Calculations on Y6Sc2Ag (P42/mnm) with DFT (r2SCAN) yield a magnetic moment per formula unit of 0.00 μB. With r2SCAN+U, we obtain for the potassium cobalt oxide K3CoO4 (C2/m) a total magnetic moment of 0.00 μB per formula unit. With hybrid DFT (HSE06), we obtain for Cs2FeSe2 (Ibam) a total magnetic moment of 4.0 μB/formula unit. With DFT (PBEsol), we obtain for intermetallic Sc4NbCo5 (P4/mmm) (remark: other calculations of this phase find no net moment) a net magnetic moment of 1.81 μB per formula unit. Calculations on the titanium ruthenium sulfide Ti7RuS24 (P1) with r2SCAN+rVV10 yield a total magnetic moment of 2.00 μB/formula unit. Calculations on Zn12GaAl3Sb8Te10 (P1) with r2SCAN+rVV10 yield a net magnetic moment of 0.00 μB/formula unit. With DFT (PBEsol), we obtain for neptunium antimonide (Fm-3m) a net magnetic moment of 3.93 μB per formula unit. Calculations on the lanthanum ruthenium iron silicide La2Ru3Fe3Si4 (P2/m) with DFT (r2SCAN) (remark: another spin order may be lower) yield a net magnetic moment per formula unit of 5.27 μB.